First-principles data

formula  space group  functional  result
As3Ba2InPt4  P-4m2, tetragonal  r2SCAN  average QTAIM atomic volume of Ba 23.9 Å^3; average QTAIM atomic volume of Pt 23.5 Å^3; average QTAIM atomic volume of In 18.3 Å^3; average QTAIM atomic volume of As 19.2 Å^3
Ba2Pd6AlP  R-3m  r2SCAN  average QTAIM atomic volume of Ba 26.1 Å^3; average QTAIM atomic volume of Pd 22.5 Å^3; average QTAIM atomic volume of Al 8.1 Å^3; average QTAIM atomic volume of P 16.1 Å^3
La2BiAsO6  Cmc21  r2SCAN  average QTAIM atomic volume of La 19.5 Å^3; average QTAIM atomic volume of Bi 20.3 Å^3; average QTAIM atomic volume of As 16.8 Å^3; average QTAIM atomic volume of O 15.4 Å^3
Cd3Na3O8Ru  R-3m, rhombohedral  r2SCAN  average QTAIM atomic volume of Na 8.1 Å^3; average QTAIM atomic volume of Cd 15.3 Å^3; average QTAIM atomic volume of Ru 9.0 Å^3; average QTAIM atomic volume of O 14.8 Å^3
Mg3Au2In3  P-62m  r2SCAN  average QTAIM atomic volume of Mg 6.4 Å^3; average QTAIM atomic volume of Au 31.3 Å^3; average QTAIM atomic volume of In 27.8 Å^3
C10H8Br4CdN2  P21/c, monoclinic  r2SCAN+rVV10  average QTAIM atomic volume of N 13.9 Å^3; average QTAIM atomic volume of H 6.0 Å^3; average QTAIM atomic volume of Cd 16.3 Å^3; average QTAIM atomic volume of C 10.5 Å^3; average QTAIM atomic volume of Br 35.6 Å^3
Ir2RuZn  P4/mmm, tetragonal  r2SCAN  average QTAIM atomic volume of Ru 12.5 Å^3; average QTAIM atomic volume of Ir 16.2 Å^3; average QTAIM atomic volume of Zn 10.4 Å^3
Ag4InP10  R3m, rhombohedral  r2SCAN  average QTAIM atomic volume of Ag 20.9 Å^3; average QTAIM atomic volume of In 20.4 Å^3; average QTAIM atomic volume of P 19.9 Å^3
C9H19O5P  P-1, triclinic  r2SCAN+rVV10  average QTAIM atomic volume of C 7.9 Å^3; average QTAIM atomic volume of H 5.0 Å^3; average QTAIM atomic volume of P 5.0 Å^3; average QTAIM atomic volume of O 16.8 Å^3
Hf2MgSc9  P4/mmm, tetragonal  r2SCAN  average QTAIM atomic volume of Sc 18.6 Å^3; average QTAIM atomic volume of Mg 29.8 Å^3; average QTAIM atomic volume of Hf 46.2 Å^3
Al3AuHf4  Pmm2, orthorhombic  r2SCAN  average QTAIM atomic volume of Hf 17.2 Å^3; average QTAIM atomic volume of Au 27.4 Å^3; average QTAIM atomic volume of Al 18.7 Å^3
Ag2Ir3O8  C2/m  r2SCAN  average QTAIM atomic volume of Ag 18.7 Å^3; average QTAIM atomic volume of Ir 12.3 Å^3; average QTAIM atomic volume of O 12.0 Å^3
Cu4MgPd7  P-1, triclinic  r2SCAN  average QTAIM atomic volume of Mg 5.2 Å^3; average QTAIM atomic volume of Pd 16.5 Å^3; average QTAIM atomic volume of Cu 11.7 Å^3
ZrPdGa2  P4/mmm  r2SCAN  average QTAIM atomic volume of Zr 13.9 Å^3; average QTAIM atomic volume of Pd 19.8 Å^3; average QTAIM atomic volume of Ga 16.6 Å^3
Al2Au2MgSc  P-3m1, trigonal  r2SCAN  average QTAIM atomic volume of Sc 11.2 Å^3; average QTAIM atomic volume of Mg 6.0 Å^3; average QTAIM atomic volume of Au 34.3 Å^3; average QTAIM atomic volume of Al 10.5 Å^3
Ca2GaZn3  Cm, monoclinic  r2SCAN  average QTAIM atomic volume of Ca 14.5 Å^3; average QTAIM atomic volume of Zn 23.2 Å^3; average QTAIM atomic volume of Ga 25.9 Å^3
AuNb  Cmme, orthorhombic  r2SCAN  average QTAIM atomic volume of Nb 16.2 Å^3; average QTAIM atomic volume of Au 19.1 Å^3
In3Rh2Sc3  P-62m, hexagonal  r2SCAN  average QTAIM atomic volume of Sc 11.3 Å^3; average QTAIM atomic volume of Rh 24.2 Å^3; average QTAIM atomic volume of In 25.2 Å^3
MoPt2Rh6  C2/m, monoclinic  r2SCAN  average QTAIM atomic volume of Mo 12.2 Å^3; average QTAIM atomic volume of Rh 13.9 Å^3; average QTAIM atomic volume of Pt 16.0 Å^3
C16H28N2NiO8  P-1, triclinic  r2SCAN+rVV10  average QTAIM atomic volume of N 8.5 Å^3; average QTAIM atomic volume of H 5.8 Å^3; average QTAIM atomic volume of Ni 9.7 Å^3; average QTAIM atomic volume of C 7.0 Å^3; average QTAIM atomic volume of O 14.4 Å^3
Li2TlY  Fm-3m, cubic  r2SCAN  average QTAIM atomic volume of Li 3.7 Å^3; average QTAIM atomic volume of Y 20.8 Å^3; average QTAIM atomic volume of Tl 51.0 Å^3
Tl2AgCuF8  P-1  r2SCAN+U  average QTAIM atomic volume of Tl 17.0 Å^3; average QTAIM atomic volume of Ag 18.9 Å^3; average QTAIM atomic volume of Cu 10.8 Å^3; average QTAIM atomic volume of F 13.5 Å^3
NiPt  Cmm2, orthorhombic  r2SCAN  average QTAIM atomic volume of Ni 10.5 Å^3; average QTAIM atomic volume of Pt 16.0 Å^3
Fr5NaI6  C2/m  r2SCAN+rVV10  average QTAIM atomic volume of Fr 47.3 Å^3; average QTAIM atomic volume of Na 11.9 Å^3; average QTAIM atomic volume of I 63.1 Å^3